Calculated properties

We ran r2SCAN+rVV10 on HfSi₂(010) (Cmcm) deposited on CdP₂(100) (Pna2₁) and found that its minimum distance across the interface d_min is 2.73 Å.
We ran r²SCAN on Ba₄In₃Ge (space group Pmm2) and found that its calculated electronic band gap is 0.00 eV.
When BeGeCl4 (space group Cmcm) is calculated with r2SCAN with spin–orbit coupling, the SOC-induced valence-band spin splitting is 0.00 meV, the valence-band linear Rashba/Dresselhaus spin-splitting coefficient is 0.00 eV Å, the conduction-electron spin splitting is 0.00 meV and the k-linear conduction-band spin-splitting coefficient is 0.00 eV Å.
When BeSi₂S (space group R3m) is calculated with r²SCAN, the volume per atom is 17.7 A^3/atom.
We ran r²SCAN on ordered Ga₀.₆₂₅Al₀.₃₇₅Sb₀.₅As₀.₅ (space group Amm2) (-3% uniaxial strain along [100]) and found that its total energy per atom referenced to zero strain is 7.913 meV per atom and its stress along the uniaxial loading direction (positive for tension) is -3.325 GPa.
When FeIr₃ (space group P4/mmm) is calculated with PET-OMat-S (machine-learned potential), the volume per atom is 13.9 A^3/atom.
When Na2MgGeO4 (space group Pc) is calculated with HSE06, the calculated electronic band gap is 5.16 eV.
We ran PBEsol on a slab model of the (110) surface of Ti₄RhAg (about 8 Å thick, with Cu for the outermost Rh) and found that its average nearest-neighbor distance ⟨d_NN⟩ is 2.650 Å, its geometric thickness (center to center of the outermost atoms) is 6.296 Å and its nearest-neighbor distance between a substituted site and the rest of the film is 2.565 Å.
When BaCa(BO3)F (space group Cm) is calculated with r²SCAN, the C11 is 123 GPa, the C12 is 55.0 GPa, the C13 is 49.3 GPa, the C22 is 154 GPa, the C23 is 45.5 GPa and the C33 is 128 GPa.
When SmRh(100) (Pm3̄m) deposited on CaO(100) (Fm3̄m) is calculated with r2SCAN+rVV10 (remark: this method failed a lab check: work of separation), the work of interfacial separation is 2.25 J/m².
When VFePd₄ (space group Cmmm) is calculated with r²SCAN (remark: doubtful), the density of states N(E) averaged over approximately E_F ± 0.4 eV is 0.646 states/eV per atom and the largest local spin magnetic moment μ_spin is 3.200 μ_B.
When InCrTe₃ (space group P2₁/m) is calculated with r2SCAN+rVV10, the mean atoms-in-molecules (AIM) basin volume for In is 21.5 Å3, the mean atoms-in-molecules (AIM) basin volume for Cr is 12.6 Å3 and the mean atoms-in-molecules (AIM) basin volume for Te is 37.2 Å3.
We ran PBEsol on WMnFeGa (space group P4222) (at 10 GPa) and found that its calculated electronic band gap is 0.00 eV.
When the vacancy–S complex (Vac_N–S_N) in wurtzite gallium nitride is calculated with HSE06 (remark: shallow levels aren't counted), the highest stable charge state is 2 e and the lowest stable charge state q_min is 0 e.
We ran PET-OMat-S+D3(BJ) (machine-learned potential) on Sn₃Si₂Ge (space group Imm2) (remark: without LO-TO splitting) and found that its top zone-centre optical mode is 380 cm⁻¹.
We ran r2SCANh on FeGe(OH)₆ (space group P1) (remark: in the model cell's axes, which needn't be the real crystal's) and found that its elastic modulus C11 is 166 GPa, its elastic modulus C12 is 38.7 GPa, its elastic modulus C13 is 42.4 GPa, its elastic modulus C33 is 181 GPa, its elastic modulus C44 is 40.0 GPa and its elastic modulus C66 is 43.0 GPa.